Task: estimate the DFT (r2SCAN) result for BaSr2Ge (Cmcm).
Answer: cohesive energy 2.79 eV/atom and ρ 3.73 g/cc

Q: What does hybrid DFT (HSE06) give for AuCdSb (F-43m, #216)?
A: The calculated Eg (with SOC) is 0.00 eV.

Task: estimate the DFT (r2SCAN) result for Ni3PdAl4 (P4/mmm).
Answer: mean atomic volume 12 A^3/atom

Task: estimate the r²SCAN+rVV10 result for SrAg2SnSe2S2 (C2, #5).
Answer: first moment of the normalized silver partial phonon density of states 77 cm^-1, first moment of the normalized strontium partial phonon density of states 82 cm^-1, first moment of the normalized tin partial phonon density of states 146 cm^-1, first moment of the normalized selenium partial phonon density of states 134 cm^-1 and first moment of the normalized sulfur partial phonon density of states 218 cm^-1

Q: What does r²SCAN+rVV10 give for C17H16BrNO3S (P-1, #2)?
A: The effective electron mass along a direction 13° from [010] is 15 m0 and the electron effective mass in a direction tilted 16 degrees from the perpendicular to the ab plane is 33 m0.

Task: estimate the optB88-vdW result for Ti2Pd3NiGe3 (Amm2, #38) (under biaxial strain of +3% in the (001) plane).
Answer: near-Fermi-level density of states (DOS, window half-width ≈ 0.2 eV) 0.987 states/eV per atom

Task: estimate the DFT (r2SCAN) result for ScCr6Ge6(100) (Amm2, #38) (terminated by a half-occupied layer of Ge over Ge).
Answer: azimuthally averaged tensile surface stress 0.7 N/m

Task: estimate the vdW-DF-cx result for Sr2OIBr (Ima2) (+0.75% biaxial strain in the (100) plane).
Answer: mean atomic volume 30 A^3/atom

Task: estimate the r²SCAN+rVV10 result for C18H13BrS (P-1, #2).
Answer: avg. Bader charge (C) -0.04 e, avg. Bader charge (H) 0.05 e, avg. Bader charge (S) 0.11 e and avg. Bader charge (Br) -0.11 e

Task: estimate the r²SCAN with spin–orbit coupling result for negative charge carriers (e⁻) in SrSnS2 (Cm, #8) (remark: The undoped crystal's own electrons and holes change the coefficient by 10 μV/K or more up to 10¹⁸ per cm³ at 900 K, and the second set's often at heavier doping and lower temperature too. Those values hang on the gap, and on giving electrons and holes the same relaxation time. r2SCAN usually makes a gap too narrow. HSE06 gives these bands a gap of 0.82 eV).
Answer: Seebeck coefficient at room temperature and a carrier concentration of 1e+18 cm⁻³ -392 μV K⁻¹, Seebeck coefficient at room temperature and a carrier concentration of 1e+19 cm⁻³ -200 μV K⁻¹ and Seebeck coefficient at room temperature and a carrier concentration of 1e+20 cm⁻³ -61 μV K⁻¹

Task: estimate the DFT (r2SCAN) result for Cs3ClF6 (Immm, #71).
Answer: energy above the convex hull 16 meV atom⁻¹, cohesive energy 2.92 eV/atom and ρ 4.01 g/cc

Q: What does r²SCAN shifted to the HSE06 gap give for Sr2CaMoO6 (C2/m, #12)?
A: The refractive index in the long-wavelength limit is 2.11, the high-frequency dielectric constant ε∞ is 4.44, the refractive index at 589 nm is 2.19, the long-wavelength refractive-index anisotropy is 0.023, the optical birefringence at 589 nm is 0.027 and the Abbe number Vd is 18.